formula & space group & functional & unscreened Drude ħω_p [eV] & lowest volume plasmon energy E$_{p}$ [eV] & −Re(ε)/Im(ε) at a wavelength of 633 nm & opaque-surface solar absorptance α$_{sol}$ [%] & light transmittance τ$_{v}$ of a 10 nm layer [%] & mean interband ε″ (800–2500 nm) \\
\hline
LaIr$_{4}$In & F$\bar{4}$3m & r2SCAN & 3.30 & 12.97 & 0.21 & 36 & 14 & 48 \\